Computed values

According to SevenNet-0 (machine-learned potential), NaLuBi$_{2}$O$_{6}$ (R3, #146) has a unit cell volume (hexagonal axes) of 453.9 Å³ and a number of formula units Z of 3.
According to r²SCAN, Sc$_{2}$Al$_{2}$C$_{3}$ (R$\bar{3}$m, #166) has a unit cell volume (hexagonal axes) of 253.1 Å³ and a number of formula units Z of 3.
At the MACE-MPA-0 (machine-learned potential) level, Pb5Zr3Ti2O15 (R3m) shows a unit cell volume (hexagonal axes) of 1079 Å³ and a number of atoms in the cell of 75.
According to r2SCAN+rVV10, TiNi$_{2}$Pb (Fm$\bar{3}$m, #225) has a unit cell volume (16 atoms) of 231.4 Å³ and a volume per atom of 14.46 Å³.
At the HSE level, theta-MnN (I4/mmm) shows a unit cell volume of 37.67 Å³ and a number of atoms in the cell of 4.
According to r²SCAN, YNi5Al7 (Imm2) has a unit cell volume of 358.0 Å³ and a number of formula units Z of 2.
According to LDA, Ga$_{2}$NP (P$\bar{6}$m2, #187) has a unit cell volume of 75.66 Å³, a number of formula units Z of 1 and a volume per atom of 18.92 Å³.
According to MACE-MPA-0 (machine-learned potential), LaNi$_{3}$ZnAl (P2/m, #10) has a unit cell volume of 94.68 Å³ and a number of formula units Z of 1.
At the r²SCAN level, NbGaGe (Cmcm, #63) shows a unit cell volume (12 atoms) of 195.5 Å³.
According to r²SCAN, Mg$_{3}$AuIn (Pm$\bar{3}$m, #221) has a unit cell volume (Z = 3) of 307.7 Å³.
At the vdW-DF-cx level, cesium hexafluoroosmate(V) (R$\bar{3}$, #148) shows a unit cell volume (hexagonal axes) of 435.8 Å³ and a number of atoms in the cell of 24.
At the r2SCAN+rVV10 level, CePdBi (P6$_{3}$/mmc, #194) shows a unit cell volume of 152.9 Å³ and a number of formula units Z of 2.
At the r²SCAN level, Ti$_{6}$Al$_{3}$CN$_{2}$ (Cm, #8) shows a unit cell volume of 319.8 Å³, a number of atoms in the cell of 24 and a volume per atom of 13.32 Å³.
At the r²SCAN level, PdRhTe3 (Cmc21) shows a unit cell volume of 467.0 Å³ and a number of formula units Z of 4.
According to MACE-MPA-0 (machine-learned potential), V$_{3}$Cr$_{2}$Al$_{2}$ (R$\bar{3}$m, #166) has a unit cell volume (hexagonal axes) of 283.1 Å³ and a number of formula units Z of 3.
At the GGA-PBEsol level, CaLaAlS$_{4}$ (P2$_{1}$/m, #11) shows a unit cell volume (Z = 2) of 315.9 Å³.
According to PBE+D3, SiO2 (Cc) has a unit cell volume (24 atoms) of 333.9 Å³ and a volume per atom of 13.91 Å³.
According to GGA-PBEsol, BaCdIn3 (I4mm) has a unit cell volume (10 atoms) of 284.0 Å³.
According to LDA, CaMgAsI (Pmm2, #25) has a unit cell volume of 137.2 Å³ and a number of atoms in the cell of 4.
According to r²SCAN, SrSn$_{3}$Se$_{4}$ (R$\bar{3}$m, #166) has a unit cell volume (hexagonal axes) of 683.0 Å³ and a number of formula units Z of 3.
At the r²SCAN level, Li$_{3}$SrCuN$_{2}$ (I4$_{1}$md, #109) shows a unit cell volume of 377.7 Å³ and a number of formula units Z of 4.
According to r2SCAN+rVV10, InGa2Te3 (C2/m) has a unit cell volume (24 atoms) of 772.1 Å³.
According to GGA-PBEsol, RuNiSi (Pnma, #62) has a unit cell volume of 141.1 Å³, a number of formula units Z of 4 and a volume per atom of 11.76 Å³.
At the rev-vdW-DF2 level, HfZr$_{2}$VSe$_{8}$ (P2/m, #10) shows a unit cell volume of 284.3 Å³ and a number of formula units Z of 1.
At the r2SCANh level, sodium fluoride (P6$_{3}$/mmc, #194) shows a unit cell volume (Z = 2) of 48.32 Å³ and a volume per atom of 12.08 Å³.
At the r2SCAN+rVV10 level, Ba$_{3}$Bi$_{2}$Se$_{6}$ (R$\bar{3}$m, #166) shows a unit cell volume (hexagonal axes) of 1074 Å³ and a number of atoms in the cell of 33.
According to SevenNet-l3i5 (machine-learned potential), Ta$_{4}$VN$_{5}$ (I4/m, #87) has a unit cell volume (20 atoms) of 210.9 Å³ and a volume per atom of 10.54 Å³.
At the optB88-vdW level, NaLaScNbO6 (R3) shows a unit cell volume (hexagonal axes, 30 atoms) of 412.1 Å³.
According to GGA-PBEsol, Bi$_{2}$GeS (I$\bar{4}$2d, #122) has a unit cell volume (Z = 4) of 524.8 Å³ and a volume per atom of 32.80 Å³.
At the GGA-PBEsol level, Lu$_{3}$Sc$_{3}$In$_{2}$O (Fmm2, #42) shows a unit cell volume of 750.1 Å³ and a number of atoms in the cell of 36.
At the GGA-PBEsol level, MnCu$_{2}$Al$_{3}$ (Cmmm, #65) shows a unit cell volume of 151.2 Å³ and a number of formula units Z of 2.
According to CHGNet 0.3.0 (machine-learned potential), LiTi$_{8}$O$_{13}$ (R$\bar{3}$, #148) has a unit cell volume (hexagonal axes, Z = 3) of 734.4 Å³.